## ErMg2 in P63/mmc
r²SCAN results
bare Drude plasma energy: 3.51 eV
lowest unscreened intraband plasma energy over electric-field directions: 3.35 eV
energy of the lowest plasmon mode: 11.60 eV
plasmonic figure of merit −ε′/ε″ at 633 nm: 0.43
solar-weighted absorptance of an optically thick sample: 32 %
light transmittance τv of a 10 nm layer: 36 %

## MnH2Te2 in C2/m
r2SCAN+rVV10 results
bare Drude plasma energy: 2.80 eV
lowest unscreened intraband plasma energy over electric-field directions: 0.22 eV
energy of the lowest plasmon mode: 15.59 eV
solar-weighted absorptance of an optically thick sample: 60 %
light transmittance τv of a 10 nm layer: 47 %
width of the energy range where the principal components of Re ε differ in sign: 0.31 eV

## CaCu3S3 in R-3
r²SCAN results
bare Drude plasma energy: 2.39 eV
lowest unscreened intraband plasma energy over electric-field directions: 1.51 eV
energy of the lowest plasmon mode: 1.49 eV
width Δ(ħω) of the transparency band above the plasmon: 0.46 eV
solar-weighted absorptance of an optically thick sample: 68 %
light transmittance τv of a 10 nm layer: 86 %

## Y2NiAs in Amm2
r²SCAN results
bare Drude plasma energy: 2.94 eV
lowest unscreened intraband plasma energy over electric-field directions: 2.16 eV
energy of the lowest plasmon mode: 14.55 eV
solar-weighted absorptance of an optically thick sample: 53 %
light transmittance τv of a 10 nm layer: 30 %
width of the energy range where the principal components of Re ε differ in sign: 0.00 eV

## Pt7In3 in C2/m
r²SCAN results
bare Drude plasma energy: 3.68 eV
lowest unscreened intraband plasma energy over electric-field directions: 2.88 eV
energy of the lowest plasmon mode: 20.33 eV
plasmonic figure of merit −ε′/ε″ at 633 nm: 0.10
solar-weighted absorptance of an optically thick sample: 39 %
light transmittance τv of a 10 nm layer: 18 %

## SrAu2Sb2 in P4/nmm
r2SCAN+rVV10 results
bare Drude plasma energy: 4.47 eV
lowest unscreened intraband plasma energy over electric-field directions: 2.95 eV
energy of the lowest plasmon mode: 11.81 eV
solar-weighted absorptance of an optically thick sample: 47 %
light transmittance τv of a 10 nm layer: 26 %
width of the energy range where the principal components of Re ε differ in sign: 0.00 eV

## Au6CaSn2 in P4/mmm, #123
r²SCAN results
bare Drude plasma energy: 5.20 eV
lowest unscreened intraband plasma energy over electric-field directions: 4.53 eV
energy of the lowest plasmon mode: 10.22 eV
plasmonic figure of merit −ε′/ε″ at 633 nm: 0.07
solar-weighted absorptance of an optically thick sample: 34 %
light transmittance τv of a 10 nm layer: 20 %

## B33 TiNi in Cmcm
r²SCAN results
bare Drude plasma energy: 3.02 eV
lowest unscreened intraband plasma energy over electric-field directions: 2.56 eV
solar-weighted absorptance of an optically thick sample: 42 %
light transmittance τv of a 10 nm layer: 21 %
avg. Im ε_inter for λ from 800 to 2500 nm: 46

## Ca8Ir2Sr in C2/m, #12
r²SCAN results
bare Drude plasma energy: 2.41 eV
lowest unscreened intraband plasma energy over electric-field directions: 2.29 eV
energy of the lowest plasmon mode: 9.37 eV
plasmonic figure of merit −ε′/ε″ at 633 nm: 0.53
solar-weighted absorptance of an optically thick sample: 41 %
light transmittance τv of a 10 nm layer: 46 %

## IrLa4Te3 in Cmmm, #65
r2SCAN+rVV10 results
bare Drude plasma energy: 2.25 eV
lowest unscreened intraband plasma energy over electric-field directions: 1.90 eV
energy of the lowest plasmon mode: 13.64 eV
solar-weighted absorptance of an optically thick sample: 65 %
light transmittance τv of a 10 nm layer: 53 %
width of the energy range where the principal components of Re ε differ in sign: 0.00 eV

## Ru2AlGe in P4/mmm
r²SCAN results
bare Drude plasma energy: 6.43 eV
energy of the lowest plasmon mode: 1.59 eV
width Δ(ħω) of the transparency band above the plasmon: 0.00 eV
solar-weighted absorptance of an optically thick sample: 45 %
light transmittance τv of a 10 nm layer: 39 %
width of the energy range where the principal components of Re ε differ in sign: 0.00 eV

## AlHf2Rh2 in Immm, #71
r²SCAN results
bare Drude plasma energy: 4.48 eV
lowest unscreened intraband plasma energy over electric-field directions: 2.95 eV
energy of the lowest plasmon mode: 15.24 eV
plasmonic figure of merit −ε′/ε″ at 633 nm: 0.17
solar-weighted absorptance of an optically thick sample: 43 %
light transmittance τv of a 10 nm layer: 34 %